Simulation summary

1. BaTe in P63/mmc, interstitial H, in the growth that favours it most: r²SCAN+rVV10 with HSE06 band edges formation energy (charge +1, Fermi level at VBM) 0.92 eV, formation energy (charge -1, Fermi level at VBM) 2.38 eV
2. CdGa4As4Se in R3m, O on As's site, site 3a at 0 0 0.05, in the growth that favours it most: r²SCAN with HSE06 band edges formation energy (charge +1, Fermi level at VBM) 1.46 eV, formation energy (charge 0, Fermi level at VBM) 2.50 eV, formation energy (charge -1, Fermi level at VBM) 3.06 eV
3. DyPS4 in I41/acd, vacancy on the S sublattice, site 32g at 0.09 0.11 0.0, in the growth that favours it most: r²SCAN with HSE06 band edges (remark: further charges may be stable) formation energy (charge +2, Fermi level at VBM) -0.89 eV, formation energy (charge +1, Fermi level at VBM) -0.16 eV, formation energy (charge 0, Fermi level at VBM) 0.90 eV
4. chalcopyrite Ga2AsP in I-42d, P vacancy, in the growth that favours it most: r²SCAN with HSE06 band edges (remark: further charges may be stable) formation energy (charge +3, Fermi level at VBM) 1.84 eV, formation energy (charge +2, Fermi level at VBM) 1.90 eV, formation energy (charge +1, Fermi level at VBM) 1.76 eV, formation energy (charge 0, Fermi level at VBM) 2.65 eV, formation energy (charge -1, Fermi level at VBM) 3.36 eV, formation energy (charge -2, Fermi level at VBM) 5.14 eV
5. Ca4Nb2O9 in P21/c, vacancy on the Ca sublattice, site 4e at 0.41 0.05 0.16, in the growth that favours it most: r²SCAN with HSE06 band edges (remark: By its imaginary polar vibration the perfect crystal would distort at 0 K, and these numbers are for the undistorted form) formation energy (charge -2, Fermi level at VBM) 5.67 eV
6. sulvanite-type Cu3TaTe4, F dopant on a Te site, in the growth that favours it most: r²SCAN+rVV10 with HSE06 band edges (remark: further charges may be stable) formation energy (charge +1, Fermi level at VBM) 1.42 eV, formation energy (charge 0, Fermi level at VBM) 2.90 eV, formation energy (charge -1, Fermi level at VBM) 4.31 eV
7. BaY4Si5O17 in P21/m, K dopant on a Ba site, in the growth that favours it most: r²SCAN with HSE06 band edges (remark: further charges may be stable) formation energy (charge 0, Fermi level at VBM) 1.10 eV, formation energy (charge -1, Fermi level at VBM) 2.68 eV
8. CuAuSe4 in P21/m, F dopant on a Se site, site 2e at 0.65 0.25 0.07, in the growth that favours it most: r²SCAN with HSE06 band edges formation energy (charge +1, Fermi level at VBM) 1.18 eV, formation energy (charge 0, Fermi level at VBM) 1.65 eV, formation energy (charge -1, Fermi level at VBM) 2.33 eV